{"compound": "La2MgPdO6", "space_group": "P21/c", "method": "PBE", "net magnetic moment [μB per formula unit]": 0.00}
{"compound": "MnZnF4", "space_group": "C2/c", "method": "PBEsol", "remark": "other calculations of this phase find no net moment", "net magnetic moment [μB per formula unit]": 5.00}
{"compound": "Zr6IrGa2", "space_group": "P-62m", "method": "r2SCAN", "net magnetic moment [μB per formula unit]": 0.00}
{"compound": "K2PtAs2", "space_group": "Cmcm", "method": "r2SCAN", "net magnetic moment [μB per formula unit]": 0.00}
{"compound": "YbVO3", "space_group": "Pnma", "method": "PBEsol", "remark": "doubtful", "net magnetic moment [μB per formula unit]": 0.99}
{"compound": "ZrAsS", "space_group": "P4/nmm", "method": "r2SCAN", "net magnetic moment [μB per formula unit]": 0.00}
{"compound": "Na2C2O4 (disodium oxalate)", "space_group": "P-1", "method": "HSE06", "net magnetic moment [μB per formula unit]": 0.00}
{"compound": "Cu3As", "space_group": "Cmcm", "method": "r2SCAN", "net magnetic moment [μB per formula unit]": 0.00}
{"compound": "U2Si", "space_group": "P-3m1", "method": "r2SCAN", "remark": "the magnetic order is undecided", "net magnetic moment [μB per formula unit]": 0.00}
{"compound": "CoAgRu6", "space_group": "P2/m", "method": "AM05", "remark": "another spin order may be lower", "net magnetic moment [μB per formula unit]": 1.40}
{"compound": "SiC2N6H12F6 (guanidinium hexafluorosilicate)", "space_group": "C2/m", "method": "r²SCAN+D4", "net magnetic moment [μB per formula unit]": 0.00}
{"compound": "Ru2PtCuAl2", "space_group": "P4mm", "method": "PBE", "remark": "not the ground state", "net magnetic moment [μB per formula unit]": 1.46}